Calculations on Mn2CuSbN (P4/mmm) with DFT-r2SCAN yield a magnetic moment of 0.00 μB/formula unit.
With r2SCAN+D4, we obtain for N₂S₃Br₂ (P2₁) a magnetic moment of 0.00 μB/formula unit.
With DFT-PBEsol, we obtain for SnTi₂In₃O₆ (C2/m) (remark: another spin order may be lower) a magnetic moment of 1.41 μB/formula unit.
Calculations on Fe₄MnB₂Ge (I4/mcm) with DFT-PBE (remark: another spin order may be lower) yield a magnetic moment of 8.71 μB/formula unit.
Calculations on Ag4TaSb3O12 (R3m) with DFT-r2SCAN yield a magnetic moment of 0.00 μB/formula unit.
With DFT (LDA), we obtain for PtRh₂Fe (I4̄m2) a magnetic moment of 3.27 μB/formula unit.
Calculations on Cs5Co2F12 (P4/m) with r2SCAN+U (remark: the magnetic order is undecided) yield a magnetic moment of 5.00 μB/formula unit.
With DFT-r2SCAN, we obtain for NbSnSrN₃ (P3̄m1) (remark: the magnetic order is undecided) a magnetic moment of 0.09 μB/formula unit.
With DFT-r2SCAN, we obtain for Fe₂SrO₄ (Ama2) a magnetic moment of 0.00 μB/formula unit.
With DFT-r2SCAN, we obtain for Pd₅ScTe (P4/mmm) a magnetic moment of 0.00 μB/formula unit.
Calculations on Tm₂SeS₂ (P1) with DFT-r2SCAN (remark: 4f moments left out) yield a magnetic moment of 0.00 μB/formula unit.
Calculations on RhSrSi (P4/nmm) with DFT-r2SCAN yield a magnetic moment of 0.00 μB/formula unit.
With r2SCANh, we obtain for M'-LuTaO4 (P2/c) a magnetic moment of 0.00 μB/formula unit.
With DFT-r2SCAN, we obtain for NiCu2 (Immm) a magnetic moment of 0.00 μB/formula unit.
With DFT-r2SCAN, we obtain for FeRh₈ (I4/mmm) a magnetic moment of 1.89 μB/formula unit.
Calculations on Sc₅S₄Cl₂ (P3m1) with DFT-r2SCAN yield a magnetic moment of 0.00 μB/formula unit.
With r2SCANh, we obtain for InCdGeSb₃ (P2₁) a magnetic moment of 0.00 μB/formula unit.
Calculations on inverse Heusler NiFe₂Si with DFT-r2SCAN yield a magnetic moment of 5.43 μB/formula unit.
With DFT-r2SCAN, we obtain for Al₂CuNi₃ (P3̄m1) a magnetic moment of 0.00 μB/formula unit.
With DFT-r2SCAN, we obtain for MoKS₂ (P2/c) a magnetic moment of 0.00 μB/formula unit.
Calculations on SrLaPt2P2 (P63/mmc) with DFT-r2SCAN yield a magnetic moment of 0.00 μB/formula unit.
With r2SCAN+rVV10, we obtain for Mn₂Be₂Zn₉As₂Te₁₀ (P3m1) a magnetic moment of 0.01 μB/formula unit.
Calculations on TiMnLaGe₂ (I4̄m2) with DFT-r2SCAN (remark: doubtful; other calculations of this phase find no net moment) yield a magnetic moment of 2.18 μB/formula unit.
With DFT-r2SCAN, we obtain for Ag3Cu4O8 (P-1) a magnetic moment of 0.00 μB/formula unit.